r2SCAN+rVV10 predicts that BaMnBiF in P4/nmm (at 300 K) has a κ_L along a of 4.5 W/(m·K), a κ_L along b of 4.5 W/(m·K) and a lattice part of the thermal conductivity along c of 3.3 W/(m·K).